{"formula": "Ga₂AsP", "sg": "Cm, #8", "xc": "GGA-PBEsol", "volume of the conventional unit cell [Å³]": 511.2, "number of formula units Z": 6, "volume per atom [Å³]": 21.30}
{"formula": "Ca₂BiSbO₆", "sg": "R-3, #148", "xc": "MACE-MPA-0 (machine-learned potential)", "volume of the conventional unit cell (hexagonal axes, Z = 3) [Å³]": 435.3, "volume per atom [Å³]": 14.51}